Calculated properties

compound  symmetry  system  functional  remark  result
monoclinic ScSbS3  #11  -  r²SCAN+rVV10  -  formation energy -1.22 eV/atom
Pd(100) (Fm-3m)/Bi2O2Se(112) (I4/mmm) Schottky contact, fit 2  -  -  r²SCAN+rVV10 with HSE06 band edges  this method failed a lab check: a barrier's change between two metals on one substrate  electron barrier -0.172 eV; hole barrier 1.12 eV
(010) monoclinic TcSbO2F8 surface  #14  outermost layer O (out of SbOF2), subsurface F, Tc, a half layer of O2F2, 2 F, 2 F, SbF2 (out of SbOF2) and SbOF2, from the bulk band edges  DFT-HSE06  -  surface ionization energy 10.08 eV
tetragonal ScSnO2F  #99  -  r²SCAN with spin–orbit coupling  -  valence spin splitting 0.00 meV; valence spin splitting coefficient α 0.09 eV Å; conduction spin splitting 5 meV; conduction spin splitting coefficient α 0.21 eV Å
normal spinel Mg2SnO4  -  absolute temperature 300 K  DFT-r2SCAN  -  frequency below which heat is carried (50%) 79 cm-1; frequency below which heat is carried (90%) 252 cm-1
monoclinic NaAsS2  #14  -  DFT-r2SCAN  -  electronic permittivity 5.26; ionic permittivity 3.10; refractive index 2.29; birefringence 0.396; reflectance below the gap 0.154; electronic polarisability 13.2 Å³ per formula unit
amorphous La0.6Ti0.25Zr0.1Si0.05O1.7  -  -  r²SCAN+rVV10  a learned potential made the glass  mean Born charge (La) 4.21 e; mean Born charge (O) -2.52 e; mean Born charge (Si) 3.26 e; mean Born charge (Ti) 4.45 e; mean Born charge (Zr) 4.93 e
monoclinic lithium barium niobium oxide Li2BaNb2O7  #12  -  DFT-r2SCAN  -  electrons per atom (filled shells, Ba 5p) 5.9; band centre from the valence band top (filled shells, Ba 5p) -10.02 eV; electrons per atom (filled shells, Nb 4d) 2.6; band centre from the valence band top (filled shells, Nb 4d) -3.56 eV; electrons per atom (filled shells, O 2p) 5.0; band centre from the valence band top (filled shells, O 2p) -2.10 eV
tetragonal intermetallic NbV2Au2  #139  -  DFT-r2SCAN  -  log moment slope with log volume 2.26; hydrostatic bulk modulus 146 GPa
BaSrZnP2  Cmc21  -  r²SCAN+rVV10 shifted to the HSE06 gap  -  calculated onset above band gap 0.35 eV; onset of direct absorption at 10 per μm 2.41 eV; direct absorption at 589 nm 4.4 per μm; efficiency of an ideal solar cell 0.5 μm thick by direct absorption 22.4 %
rhombohedral cadmium zinc telluride Cd4ZnTe5  #160  point defect V_{Cd}^0  r²SCAN+rVV10  -  change of the net moment by a vacancy 0.00 μB
trigonal thallium platinum selenide TlPt2Se3  #164  absolute temperature 600 K  DFT-r2SCAN  -  frequency below which heat is carried in 100 nm grains (50%) 31 cm-1; frequency below which heat is carried in 100 nm grains (90%) 171 cm-1
MnAl2  Cmcm  -  r²SCAN with spin–orbit coupling  -  magnetic anisotropy constant 0.29 MJ/m³; magnetic anisotropy energy 0.077 meV per magnetic atom
YFe3Ge2  P63/mmc  -  DFT-r2SCAN  -  electrons per atom (filled shells, Y 4d) 2.2; band centre from the Fermi level (filled shells, Y 4d) -2.32 eV; electrons per atom (filled shells, Fe 3d) 6.8; band centre from the Fermi level (filled shells, Fe 3d) -2.65 eV; electrons per atom (filled shells, Ge 4s) 1.4; band centre from the Fermi level (filled shells, Ge 4s) -9.40 eV
tetragonal intermetallic Sc3HfCu2  #123  -  DFT-r2SCAN  -  mean Bader charge (Sc) 1.37 e; mean Bader charge (Hf) -1.01 e; mean Bader charge (Cu) -1.55 e
isoferroplatinum (FePt3)  -  [110] axis strained uniaxially by -1.5%  DFT-r2SCAN  not the ground state  lowest optical phonon at the zone centre (negative if imaginary) 102.7 cm⁻¹
hexagonal yttrium zinc germanide YZnGe  #194  -  DFT-r2SCAN  -  volume 20.2 Å³/atom
RhPdCuSn  F-43m  -  DFT-r2SCAN  -  electrons per atom (filled shells, Rh 4d) 8.6; band centre from the Fermi level (filled shells, Rh 4d) -2.57 eV; electrons per atom (filled shells, Pd 4d) 9.4; band centre from the Fermi level (filled shells, Pd 4d) -3.68 eV; electrons per atom (filled shells, Cu 3d) 9.8; band centre from the Fermi level (filled shells, Cu 3d) -2.61 eV
trigonal zinc scandium indium fluoride ZnScInF6  #149  -  DFT-r2SCAN  -  field gradient Vzz (Zn) 0.85 ×10²¹ V/m²; field gradient's asymmetry (Zn) 0.00; quadrupole coupling size (Zn) 2.49 MHz; highest NQR line (Zn) 0.748 MHz; field gradient Vzz (Sc) 1.24 ×10²¹ V/m²; field gradient's asymmetry (Sc) 0.00
SiSe2(100) (Ibam) covered by Bi4Se3(0001) (R-3m)  -  -  r²SCAN+rVV10  -  shortest distance across 3.67 Å; interface dipole 0.122 eV
Rb2TlCl5  I4mm  -  DFT-r2SCAN  -  hole mass (harmonic mean over directions) 1.922 m_e; median energy of the optical transitions 9.034 eV
NaSnN  P63mc  -  r²SCAN+rVV10 and r²SCAN  -  electron Frohlich coupling 0.398; electron polaron binding 22 meV; electron polaron mass 0.24 m_e; mean longitudinal polar phonon 56 meV
trigonal nickel aluminum silicide Ni2AlSi2  #164  -  DFT-r2SCAN  -  shear modulus 64 GPa; Young's modulus 170 GPa
orthorhombic La2TiN3H  #71  -  r²SCAN shifted to the HSE06 gap  -  calculated onset above band gap 0.01 eV; onset of direct absorption at 10 per μm 1.95 eV; direct absorption at 589 nm 13 per μm; efficiency of an ideal solar cell 0.5 μm thick by direct absorption 25.0 %
PtP2O7  P21/c  electrons  r²SCAN with spin–orbit coupling  -  Seebeck coefficient at 600 K (doping 1e+18 per cm³) -660 μV/K; Seebeck coefficient at 600 K (doping 1e+19 per cm³) -462 μV/K; Seebeck coefficient at 600 K (doping 1e+20 per cm³) -269 μV/K; Seebeck coefficient at 600 K (doping 1e+21 per cm³) -122 μV/K
tetragonal intermetallic Ba2Y2LiAg3  #107  under uniaxial strain of -1.5% in the [001] direction, other dimensions fixed  DFT-r2SCAN  -  calculated band gap 0.00 eV
rhombohedral francium rubidium iodide FrRb4I5  #166  -  r²SCAN shifted to the HSE06 gap with spin–orbit coupling  -  refractive index at 589 nm (across c) 1.74; refractive index at 589 nm (along c) 1.75
orthorhombic intermetallic Hf2ZrIr2In3  #38  -  DFT-r2SCAN  -  plasma frequency 3.30 eV; rms Fermi velocity 5.05 ×10⁵ m/s; resistivity times mean free path 24.5 ×10⁻¹⁶ Ω m²; lowest plasma frequency 2.12 eV; highest plasma frequency 4.84 eV; resistivity times mean free path along best axis 12.1 ×10⁻¹⁶ Ω m²
tetragonal Sr3Ti2O5F4  #139  electron carriers  r²SCAN with spin–orbit coupling  -  Seebeck coefficient at 900 K (doping 1e+18 per cm³) -746 μV/K; Seebeck coefficient at 900 K (doping 1e+19 per cm³) -549 μV/K; Seebeck coefficient at 900 K (doping 1e+20 per cm³) -357 μV/K; Seebeck coefficient at 900 K (doping 1e+21 per cm³) -192 μV/K
Ca2Au2Sn  P4/mbm  -  DFT-r2SCAN  -  volume 24.2 Å³/atom
tetragonal yttrium cobalt phosphide YCo2P2  #139  -  OFR2  -  volume 13.5 Å³/atom
monoclinic intermetallic Y3FeAg  #11  -  DFT-r2SCAN  -  shear modulus 22.3 GPa; Young's modulus 59.2 GPa; Poisson ratio 0.33; density 5.64 g/cm³; hydrostatic bulk modulus 56.5 GPa; universal anisotropy index 0.60